Computed values

crystal & space group & method & result \\
\hline
In6BAs7 & R3m & r2SCAN & unit-cell volume (hexagonal axes) 1114 Å³; number of atoms in the cell 42; volume per atom 26.51 Å³ \\
monoclinic ZrO2 & P21/c & LDA & conventional cell volume 136.6 Å³; number of formula units Z 4 \\
Sc4RuZnGa2 & R-3m & PBEsol & unit-cell volume (hexagonal axes, Z = 3) 418.0 Å³ \\
rhombohedral NbTiBaKO$_6$ & #160 & r2SCAN & volume of the conventional unit cell (hexagonal axes) 390.0 Å³; number of atoms in the cell 30; volume per atom 13.00 Å³ \\
C10H10CdCl2N2 & P21/c & r2SCAN+rVV10 & cell volume V 561.5 Å³; number of atoms in the cell 50 \\
tetragonal Sc$_{15}$N$_{17}$ & #129 & r2SCAN+rVV10 & volume of the conventional unit cell 748.8 Å³; number of atoms in the cell 64 \\
tetragonal Bi$_2$YO$_4$Cl & #123 & r2SCAN & conventional cell volume (Z = 1) 134.0 Å³; volume per atom 16.75 Å³ \\
Cu3O4 & C2/m & r2SCAN+U+rVV10 & unit cell volume 163.7 Å³; number of formula units Z 2 \\
tetragonal Pb$_4$AuAgCa$_2$ & #115 & r2SCAN & unit cell volume 211.7 Å³; number of atoms in the cell 8; volume per atom 26.46 Å³ \\
orthorhombic PbBaLi$_2$ & #59 & r2SCAN & cell volume V (Z = 2) 233.8 Å³; volume per atom 29.23 Å³ \\
skippenite (Bi$_2$TeSe$_2$) & #166 & r2SCAN+rVV10 & unit cell volume (hexagonal axes, 15 atoms) 465.3 Å³; volume per atom 31.02 Å³ \\
monoclinic Zn$_2$Cd$_2$TeSe$_3$ & #5 & r2SCAN & volume of the conventional unit cell 432.5 Å³; number of formula units Z 2; volume per atom 27.03 Å³ \\
monoclinic C$_4$H$_6$O$_2$ & #14 & PET-OMAD-S+D3(BJ) (machine-learned potential) & unit cell volume (48 atoms) 424.6 Å³; volume per atom 8.846 Å³ \\
trigonal ZnCdMg$_2$S$_4$ & #156 & r2SCAN & volume of the unit cell 359.9 Å³; number of atoms in the cell 16; volume per atom 22.49 Å³ \\
Y2Si2O7 & Fd-3m & HSE06 & cell volume 882.4 Å³; number of formula units Z 8 \\
tetragonal AuCuK$_2$Cl$_6$ & #139 & r2SCAN+rVV10 & unit-cell volume (20 atoms) 498.6 Å³ \\